titanium niobium gallium nitride (TiNbGaN) (P-6m2) by DFT-r2SCAN -> ratio of absorption cross-section to particle volume for a small sphere suspended in water at wavelengths of 400 to 700 nm 13 μm²/μm³, ratio of absorption cross-section to particle volume for a small sphere suspended in water at wavelengths of 700 to 1350 nm 5.9 μm²/μm³
MoSeS on HfSe2 by HSE06 with r²SCAN's spin-orbit shift -> theoretical Eg(HfSe₂) 1.13 eV, theoretical Eg(MoSeS) 1.94 eV
intermetallic NbV₄Sn (F-43m) by DFT-r2SCAN -> Sn 5p electron count per atom (filled states) 3.1, tin 5p band centre (filled states only, Fermi level at zero) -3.66 eV
PdP₂O₆(010)/NbRuSb(110) stack by r²SCAN+rVV10 -> shortest interatomic distance across the interface 2.11 Å